Formula; Symmetry; Theory; Result
Li₃CoNi₃Al₇; R3m; DFT-PBEsol; "crystallographic density D_x 4.32 g/cm3; Fermi-level density of states 0.34 per eV per atom"
CaLa₂BiO₆; R3̄; DFT-PBEsol; "crystallographic density D_x 6.372 g/cm3; mean nearest-neighbour distance 2.280 Å; length of lattice vector a 6.029 Å; unit cell dimension c 15.47 Å; mean bond length between the Ca site and its 6 nearest neighbours 2.313 Å"